| formula | symmetry | case | theory | result |
|---|---|---|---|---|
| Ru2CeB2 | Fddd | (001) facet, terminated by Ru over CeB2 | r2SCAN | magnetic moment within the atomic spheres of the uppermost Ce atoms 0.02 Bohr magnetons |
| δ-Ni2Al3 | P-3m1 | - | r2SCAN | K_0 146 GPa |
| SnSc5Si2 | I4/mcm | - | r2SCAN | net magnetization 0.12 μ_B/atom |
| ZrAuCu | I4mm | - | SevenNet-0 (machine-learned potential) | lowest optical phonon frequency at Γ (imaginary shown as negative) 110.2 cm⁻¹ |
| AuBa2O3 | Cmcm | - | r2SCAN | heat of formation -2.10 eV/atom |
| BeCa2Ge2O7 | P-421m | - | r2SCAN | electron effective mass m* 0.47 m_e |
| Ag2LiCl6 | P21/c | - | r2SCAN+rVV10 | heat of formation -0.83 eV/atom |
| In2BiTe4 | I4/m | - | r2SCAN+rVV10 | average atomic basin volume of bismuth from Bader analysis 37.7 Å3; average atomic basin volume of indium from Bader analysis 22.1 Å3; average atomic basin volume of tellurium from Bader analysis 42.1 Å3 |
| TeS | P1 | - | r2SCAN+rVV10 | electron effective mass m* 0.58 m_e |
| In2Pd2MgLi2 | R-3m | - | r2SCAN | average atomic basin volume of lithium from Bader analysis 3.8 Å3; average atomic basin volume of magnesium from Bader analysis 6.1 Å3; average atomic basin volume of palladium from Bader analysis 26.4 Å3; average atomic basin volume of indium from Bader analysis 26.3 Å3 |
| MgScGaS4 | Pnma | - | r2SCAN | elastic constant C44 32.0 GPa; elastic constant C55 31.4 GPa; elastic constant C66 27.7 GPa |
| SrCa2O3 | P-3m1 | at 3 GPa | r2SCAN | volume change -2.599 % |